According to PBEsol+DMFT, In substituting for Sn (site 2 of 4) in VSn4S3Se7 in P3m1 (1 in 12) has a highest long-lived on-site d-electron moment in the paramagnetic (PM) phase of 1.830 Bohr magnetons and a largest instantaneous d-shell magnetic moment of 2.328 Bohr magnetons.
At the PBEsol+DMFT level, Sb on the Nb site (SbNb) in cubic perovskite NbBaO3 (1 of 8 replaced) shows a highest long-lived on-site d-electron moment in the paramagnetic (PM) phase of 0.381 Bohr magnetons and a largest instantaneous d-shell magnetic moment of 1.504 Bohr magnetons.
At the PBEsol+DMFT level, MoSi2 (molybdenum silicide) in P4/mmm shows a highest long-lived on-site d-electron moment in the paramagnetic (PM) phase of 0.131 Bohr magnetons, a largest instantaneous d-shell magnetic moment of 1.701 Bohr magnetons and an effective mass enhancement of 1.094.
At the PBEsol+DMFT level, intermetallic HfTaV in Imma shows a highest long-lived on-site d-electron moment in the paramagnetic (PM) phase of 0.636 Bohr magnetons, a largest instantaneous d-shell magnetic moment of 1.975 Bohr magnetons and an effective mass enhancement of 1.283.